Simulation summary

| crystal | symmetry | functional | mean Bader charge (C) [e] | mean Bader charge (H) [e] | mean Bader charge (O) [e] | mean Bader charge (N) [e] | mean Bader charge (S) [e] | mean Bader charge (Cl) [e] |
|---|---|---|---|---|---|---|---|---|
| C10H4ClNO2S2 | Pnma, No. 62 | r2SCAN+rVV10 | 0.24 | 0.09 | -1.15 | -1.32 | 0.73 | -0.63 |